Computed values

When Sn4S6TeSe [Pm] is calculated with PBE+D3(BJ), the cell volume (12 atoms) is 290.8 Å³. We ran r²SCAN on HfTa2C [Cmmm] and found that its cell volume (8 atoms) is 128.2 Å³. We ran r²SCAN on Ga5V5O20·H2O [P1] and found that its cell volume is 560.7 Å³, its number of atoms in the cell is 33 and its volume per atom is 16.99 Å³. When NaLaZrTiO6 [P2/m] is calculated with PBE+U, the cell volume (Z = 1) is 129.1 Å³.